DFT results

With HSE, we obtain for tetragonal FePb2 [No. 136] (remark: not the ground state; doubtful: the cell isn't fully relaxed) a magnetic moment of 3.01 μB/formula unit.
With GGA-PBEsol, we obtain for Rh7Ni2 [P-31m] a magnetic moment of 0.35 μB/formula unit.
With PBEsol+SOC, we obtain for VNi [Pm-3m] (remark: another spin order may be lower) a magnetic moment of 1.24 μB/formula unit.
Calculations on monoclinic Pd5As2Se8 [No. 15] with r²SCAN+rVV10 yield a total spin moment of 0.00 μB per formula unit.
Calculations on cubic Sr2LuFeO6 [No. 225] with WC (remark: not the ground state) yield a net moment of 3.0 μB/formula unit.
Calculations on tetragonal CrTcO4 [No. 109] with r²SCAN+U (remark: the magnetic order is undecided) yield a magnetic moment per formula unit of 1.00 μB.
Calculations on rhombohedral Cs2Ni3RhF12 [No. 166] with r²SCAN+U yield a total magnetic moment of 5.00 μB per formula unit.
With r²SCAN+rVV10, we obtain for Na6LiSe3Cl [P63mc] a net moment of 0.00 μB/formula unit.
With r²SCAN, we obtain for triclinic MnNpO4(OH)2 [No. 2] a net magnetic moment of 4.0 μB per formula unit.
With r²SCAN, we obtain for trigonal Gd6O(CO3)6(OH)4 [No. 143] (remark: the magnetic order is undecided) a total magnetic moment per formula unit of 14.00 μB.
Calculations on orthorhombic GeOS [No. 24] with r²SCAN yield a total magnetic moment of 0.00 μB per formula unit.
Calculations on rhombohedral ScGaO [No. 166] with r²SCAN yield a magnetic moment of 0.00 μB/formula unit.
With rev-vdW-DF2, we obtain for monoclinic Hf2VSe4Te2 [No. 12] (remark: another spin order may be lower) a magnetic moment per formula unit of 1.42 μB.
Calculations on Eu2CuAuBi2 [P3m1] with r²SCAN+rVV10 yield a magnetic moment per formula unit of 13.99 μB.
Calculations on rhombohedral BaNiMo2O8 [No. 148] with r²SCAN+U yield a magnetic moment of 2.00 μB per formula unit.
Calculations on CaY2Te3 [P-3m1] with r²SCAN+rVV10 yield a net moment per formula unit of 0.00 μB.
With GGA-PBEsol, we obtain for tetragonal MoGaO4 [No. 109] (remark: other calculations of this phase find no net moment) a total magnetic moment per formula unit of 0.86 μB.
With r²SCAN, we obtain for tetragonal MnFe3 [No. 139] a total spin moment of 7.69 μB per formula unit.
With r²SCAN, we obtain for orthorhombic LiAl2AsS2 [No. 36] a net magnetic moment of 0.00 μB per formula unit.
With r²SCAN+U, we obtain for monoclinic NiSn(BO3)2 [No. 13] a total magnetic moment of 0.00 μB per formula unit.
Calculations on cubic LiBa2Cd [No. 225] with LDA yield a net magnetic moment of 0.00 μB/formula unit.
Calculations on monoclinic MnAu6CdAg [No. 8] with r²SCAN (remark: another spin order may be lower) yield a total magnetic moment per formula unit of 4.44 μB.
With r²SCAN, we obtain for trigonal Ca2FePdH6 [No. 164] a net magnetic moment of 0.00 μB per formula unit.
With r²SCAN+U, we obtain for GdW2O7(OH) [Pc] (remark: the magnetic order is undecided) a total spin moment per formula unit of 7.00 μB.
Calculations on tetragonal KSrI2F [No. 129] with optB86b-vdW yield a net magnetic moment of 0.00 μB per formula unit.
With r²SCAN, we obtain for cubic Rh2CrGa [No. 225] a total spin moment per formula unit of 0.00 μB.
Calculations on orthorhombic Li3AgZn2Ge2O8 [No. 16] with r²SCAN yield a magnetic moment of 0.00 μB/formula unit.
Calculations on cubic Ba2CrH6 [No. 225] with r²SCAN yield a net magnetisation of 3.13 μB per formula unit.
With r²SCAN, we obtain for monoclinic BaSc(AsO4)2 [No. 12] a net moment of 1.00 μB/formula unit.
Calculations on monoclinic Cs3FeO3 [No. 12] with r²SCAN+U yield a net magnetisation of 0.00 μB per formula unit.
Calculations on monoclinic RbCrCl3 [No. 12] with r²SCAN+U+rVV10 yield a net moment of 0.00 μB/formula unit.
With r²SCAN, we obtain for tetragonal TiTc2Si6 [No. 139] a magnetic moment of 0.00 μB per formula unit.